DFT results

Co2O3 (Pbcn)
functional: DFT-r2SCAN
bulk modulus: 287 GPa

Hf6RhSe2 (P-62m)
functional: DFT-r2SCAN
states at the Fermi level: 0.49 per eV per atom